Computed values

Q: What does r²SCAN+rVV10 give for NbSe3 (space group P21/m) (300 K)?
A: The median heat-carrier speed in the most thermally conductive direction is 1.7 km/s and the median relaxation time of heat-carrying phonons along the highest-κ direction is 15 ps.

Task: estimate the r²SCAN+rVV10 result for HfS3 (space group P21/m) (300 K).
Answer: median group speed of heat-carrying modes in the direction of poorest heat conduction 1.6 km/s and κ-weighted median phonon lifetime for transport along the least conductive direction 94 ps

Q: What does r²SCAN+U give for MnVP2O7 (space group C2) (at 300 K)?
A: The median group velocity of heat-carrying phonons is 3.2 km/s.

Q: What does r²SCAN+rVV10 give for Zr2TeS3 (space group C2/m) (600 K)?
A: The median heat-carrier speed in the most thermally conductive direction is 2.1 km/s and the median relaxation time of heat-carrying phonons along the highest-κ direction is 8.0 ps.

Task: estimate the r²SCAN result for MgAuF5 (space group P-1) (300 K).
Answer: median group speed of heat-carrying modes in the direction of poorest heat conduction 1.4 km/s and κ-weighted median phonon lifetime for transport along the least conductive direction 4.6 ps

Q: What does r²SCAN+rVV10 give for WSeS (space group P-3m1) (600 K)?
A: The median heat-carrier speed in the most thermally conductive direction is 2.4 km/s and the median relaxation time of heat-carrying phonons along the highest-κ direction is 24 ps.

Task: estimate the r²SCAN+rVV10 result for orthorhombic SiP2 (space group Pnma) (at 600 K).
Answer: median heat-carrier speed in the most thermally conductive direction 3.3 km/s and median relaxation time of heat-carrying phonons along the highest-κ direction 16 ps

Q: What does r²SCAN give for HoBi2O4I (space group P4/mmm) (600 K)?
A: The median heat-carrier speed in the most thermally conductive direction is 1.7 km/s and the median relaxation time of heat-carrying phonons along the highest-κ direction is 3.7 ps.

Task: estimate the r²SCAN+rVV10 result for Ga2S3 (space group Cmc21) (300 K).
Answer: median heat-carrier speed in the most thermally conductive direction 2.5 km/s and median relaxation time of heat-carrying phonons along the highest-κ direction 13 ps

Task: estimate the r²SCAN result for BaRu6O12 (space group P4/n) (600 K).
Answer: median heat-carrier speed in the most thermally conductive direction 1.9 km/s and median relaxation time of heat-carrying phonons along the highest-κ direction 3.0 ps